Simulation summary

Compound & Space group & Case & Theory & Workfunction [eV] \\
\hline
YbPdPb & P-62m & (10-10) surface, 20.3 Å film & HSE12s & 3.3 \\
Hf$_3$ZrGa$_2$ & No. 42 & (0 1 0) facet, top layer Hf, then 2 Ga & r²SCAN & 3.5 \\